Calculations on Pd6Si (Cmcm) with DFT (r2SCAN) yield a Pd 4d orbital occupancy per atom of 9.3, a barycentre of the filled part of the Pd 4d band referenced to the Fermi energy of -2.66 eV, a Si 3p orbital occupancy per atom of 2.5 and a barycentre of the filled part of the Si 3p band referenced to the Fermi energy of -4.82 eV.
With DFT (r2SCAN), we obtain for Zr$_3$CoNiPtAl$_3$ (P$\bar{6}$, No. 174) a calculated E$_g$^SOC of 0.00 eV.
With r2SCAN+rVV10 with HSE06 band edges, we obtain for an O dopant on a N site (O$_{N}$) in α-titanium nitride bromide (chemical potentials set by the host's decomposition products) (remark: further charges may be stable) a defect formation energy ΔH$_D$,q (q = +1, E$_F$ = E$_V$) of -1.64 eV and a defect formation energy ΔH$_D$,q (q = 0, E$_F$ = E$_V$) of -0.05 eV.
With DFT (r2SCAN), we obtain for Ti$_4$Nb$_4$Mo$_3$ intermetallic (C2/m, No. 12) an atomic volume of 16.9 A^3/atom.
Calculations on sodium holmium selenide (NaHoSe$_2$) (R$\bar{3}$m, No. 166) with r2SCAN+rVV10 yield a modulus of rigidity of 31 GPa and a Young's modulus (Y) of 76 GPa.
Calculations on a gadolinium hexaboride contact on silicon(100) with DFT (r2SCAN) yield an energy per unit interface area of 1.31 J/m^2.
With PET-OMat-S (machine-learned potential), we obtain for Ru$_2$RhNiAl$_4$ intermetallic (P4mm, No. 99) a lowest zone-center optical phonon frequency (negative if imaginary) of 94.65 cm-1.
With DFT (r2SCAN), we obtain for a neutral La vacancy in LaIrIn5 (P4/mmm) (La-rich) a defect formation enthalpy ΔH$_f$ of 3.03 eV.
Calculations on titanium telluride (Ti$_5$Te$_4$) (I4/m, No. 87) with DFT (r2SCAN) yield an elastic constant C$_{16}$ of -2.1 GPa.
With DFT (PBE), we obtain for NbCr$_2$Rh$_3$ intermetallic (Pmma, No. 51) an atomic volume of 14.3 A^3/atom.
With MEAM (force field), we obtain for Co$_4$Ni intermetallic (Immm, No. 71) (biaxially strained by +1.2% in the (100) plane) a lowest zone-center optical phonon frequency (negative if imaginary) of 124.1 cm-1.
With DFT (r2SCAN), we obtain for Ba2NiAgZn6 (Fm-3m) a bare plasma frequency ω$_{pl}$ of 3.93 eV, a Fermi velocity v$_F$ (rms) of 4.95 ×10⁵ m/s and a ρλ of 17.2 ×10⁻¹⁶ Ω m².
With DFT (PBEsol), we obtain for cesium thallium bromide (Cs$_2$TlBr$_3$) (Immm, No. 71) a θ$_D$ from the mean sound velocity of 109.9 K.
Calculations on a Si-site vacancy (V$_{Si}$) in alpha-silicon nitride (6c (0.08, 0.51, 0)) with hybrid DFT (HSE06) (remark: further charges may be stable) yield a (3+/2+) level relative to the valence band maximum of 0.70 eV, a (3+/2+) level's depth below the conduction band minimum of 5.43 eV, a (2+/0) level relative to the valence band maximum of 1.35 eV, a (2+/0) level's depth below the conduction band minimum of 4.78 eV, a (0/−) level relative to the valence band maximum of 1.43 eV and a (0/−) level's depth below the conduction band minimum of 4.71 eV.
With r2SCAN-L, we obtain for MoZr2CN (No. 5) (remark: doubtful: it includes the strain energy of another functional's geometry) an E$_f$ of -0.90 eV per atom.
With r2SCAN+rVV10 with HSE06 band edges, we obtain for aluminum niobate (001) on strontium fluoride (111) a valence band offset (AlNbO$_4$ relative to SrF$_2$) of 1.82 eV and a conduction band offset (AlNbO$_4$ relative to SrF$_2$) of -2.13 eV.
With hybrid DFT (HSE06), we obtain for CaIr3B (Pm-3m) an E$_f$ of -0.39 eV per atom.
Calculations on sodium lanthanum samarium sulfide (Na$_3$La$_2$SmS$_6$) (C2/m, No. 12) with r2SCAN+rVV10 yield an average QTAIM charge of Na of 0.87 e, an average QTAIM charge of La of 1.91 e, an average QTAIM charge of Sm of 1.95 e and an average QTAIM charge of S of -1.39 e.
Calculations on lithium calcium hafnium nitride (Li$_3$CaHf$_{12}$N$_{16}$) (Im$\bar{3}$m, No. 229) with r2SCAN, from the optical spectrum yield a free-carrier plasma frequency ω$_p$ of 5.52 eV.
With DFT (r2SCAN), we obtain for SrGa7 (C2/m) an electric field gradient V$_{zz}$ at Sr of -3.10 ×10²¹ V/m², an asymmetry parameter η of the Sr EFG tensor of 0.90, a Sr quadrupolar coupling magnitude of 22.9 MHz and a position of the highest-frequency peak in the strontium NQR spectrum of 3.55 MHz.
Calculations on SrCu intermetallic (R$\bar{3}$m, No. 166) (-2% [0001] uniaxial strain) with SevenNet-l3i5 (machine-learned potential) yield an atomic volume of 31.0 A^3/atom.
With hybrid DFT (HSE06), we obtain for Au$_2$Al intermetallic (Fm$\bar{3}$m, No. 225) a mean density of states in a window of roughly ±0.2 eV centred on E$_F$ of 0.292 states/eV per atom and an average Fermi velocity of 15.06 10⁵ m/s.
With DFT (r2SCAN), we obtain for Zr$_5$Ga$_6$ intermetallic (Cmmm, No. 65) an average QTAIM charge of Zr of 1.36 e and an average QTAIM charge of Ga of -1.13 e.
Calculations on thallium silver magnesium sulfide (TlAgMg$_2$S$_4$) (I$\bar{4}$2m, No. 121) with DFT (r2SCAN) yield an energy above hull (E$_{hull}$) of 30 meV atom⁻¹, a cohesive energy of 3.45 eV per atom, a density of 4.21 g/cc and a heat of formation with spin-orbit effects included of -0.921 eV per atom.
Calculations on silver indium aluminum telluride (AgInAl$_4$Te$_8$) (C2, No. 5) with r2SCAN+rVV10 shifted to the HSE06 gap yield a calculated absorption onset energy minus bandgap of 0.61 eV, a direct absorption onset at α = 10 μm⁻¹ of 2.83 eV, a direct-transition absorption coefficient α(589 nm) of 2.3 per μm and an ideal PCE at 0.5 μm absorber thickness (direct transitions only) of 19.1 %.
With DFT (r2SCAN), we obtain for CdAlSbS (Pca21) an E$_f$ of -0.57 eV per atom.
Calculations on NbMoPt$_{14}$ intermetallic (P4/mmm, No. 123) with DFT (r2SCAN) yield an unscreened free-carrier plasma energy ħω_p of 4.53 eV, a lowest bare plasma energy over all polarisations of 2.92 eV, a LSPR quality factor −ε′/ε″ (λ = 633 nm) of 0.48, a solar absorptance of an opaque sample of 28 %, a luminous transmittance T$_{lum}$ for a 10 nm thin film of 12 % and a bandwidth of hyperbolic dispersion of 0.00 eV.
Calculations on PuCe3Ca4N8 (No. 166) with DFT (r2SCAN) yield a spontaneous magnetization of 0.19 T.
Calculations on ordered CaMg$_{0.5}$Zn$_{0.5}$ (Fm$\bar{3}$m, No. 225) with DFT (r2SCAN) yield a density of 2.55 g/cc, an energy relative to the most stable decomposition products of 66 meV atom⁻¹ and a total density of states (TDOS) at E$_F$ of 0.70 per eV per atom.
With DFT (r2SCAN), we obtain for sodium lead scandium fluoride (NaPbScF$_6$) (P$\bar{3}$1c, No. 163) a m$_h$* (ab plane) of 1.5 m_0 and a hole effective mass along the c axis of 1.1 m_0.
With DFT (PBEsol), we obtain for titanium platinum boride (Ti$_2$Pt$_6$B) (Fm$\bar{3}$m, No. 225) an atomic volume of 14.4 A^3/atom.
With r2SCAN+rVV10, we obtain for orthorhombic silicon phosphide (600 K) a lattice contribution to the thermal conductivity along a within one grain of size 100 nm of 21 W m-1 K-1, a κ$_L$ along b in a single 100 nm grain of 5.4 W m-1 K-1 and a phonon thermal conductivity in the c direction inside one 100 nm grain of 0.66 W m-1 K-1.